Cd2HgS3 in P3m1; r2SCAN+D4; volume of the conventional unit cell (6 atoms): 152.5 Å³
TaMoW₂CN₃ in P3m1; PET-OMat-S (machine-learned potential); volume of the conventional unit cell (Z = 1): 84.16 Å³; volume per atom: 10.52 Å³
TiZnGa₂ in C2/m; SOGGA11; volume of the conventional unit cell: 128.7 Å³; number of atoms in the cell: 8
MoTaAlC in P63mc; r2SCAN+SOC; volume of the conventional unit cell (Z = 2): 110.0 Å³
K2O in R-3m; MACE-MPA-0+D3(BJ) (machine-learned potential); volume of the conventional unit cell (hexagonal axes, 18 atoms): 400.9 Å³; volume per atom: 22.27 Å³
ordered Ti₀.₅Zr₀.₅B in Amm2; r2SCAN+rVV10; volume of the conventional unit cell: 96.60 Å³; number of atoms in the cell: 8
ordered Si₀.₅Ge₀.₅ in Pmma; GFN1-xTB (tight binding); volume of the conventional unit cell (4 atoms): 92.42 Å³
Sb₅Se₈ in F-43m; r²SCAN; volume of the conventional unit cell: 1656 Å³; number of formula units Z: 4
Co₂Al₅ in C2/m; GGA-PBEsol; volume of the conventional unit cell (14 atoms): 182.1 Å³; volume per atom: 13.00 Å³
Mg2Ga4Sn in P-1; r²SCAN; volume of the conventional unit cell: 287.6 Å³; number of formula units Z: 2; volume per atom: 20.54 Å³
TlFeF₆ in R-3; MS0; volume of the conventional unit cell (hexagonal axes): 341.9 Å³; number of formula units Z: 3
MgGa₂O₄ (magnesium gallium oxide) in R3m; GGA-PBEsol; volume of the conventional unit cell (hexagonal axes): 433.7 Å³; number of formula units Z: 6
KBrCl₂ in R-3m; HSE; volume of the conventional unit cell (hexagonal axes, 12 atoms): 362.9 Å³
CdBe₂HgTe₄ in I-42m; r²SCAN; volume of the conventional unit cell: 456.8 Å³; number of atoms in the cell: 16
Zn₄Pt₂InAl in P-6m2; DFT-LDA; volume of the conventional unit cell (8 atoms): 127.3 Å³; volume per atom: 15.92 Å³
MnGa in P2₁3; GGA-PBE; volume of the conventional unit cell: 113.3 Å³; number of formula units Z: 4
Sc₂LaCu in P4mm; PET-OMat-S (machine-learned potential); volume of the conventional unit cell (4 atoms): 97.05 Å³
Mo₂Al₂Cu in I4mm; r²SCAN; volume of the conventional unit cell: 143.9 Å³; number of formula units Z: 2
PbMgAsO₄Cl in C2/c; HSE; volume of the conventional unit cell (32 atoms): 515.0 Å³
Fe₂Pt₃Ni₃ in P-4m2; PET-OMat-S (machine-learned potential); volume of the conventional unit cell (8 atoms): 104.0 Å³
Rb₂SnTeSe₂ in C2/m; HSE06+D3; volume of the conventional unit cell (Z = 4): 868.3 Å³
double perovskite LiNd₂OsO₆; r²SCAN; volume of the conventional unit cell (20 atoms): 243.0 Å³; volume per atom: 12.15 Å³
WO₃ (tungstia) in P-42₁m; r2SCAN+rVV10; volume of the conventional unit cell (Z = 4): 222.3 Å³
Pb₄MgSe₃Te₂ in R-3m; GFN1-xTB (tight binding); volume of the conventional unit cell (hexagonal axes, 30 atoms): 791.3 Å³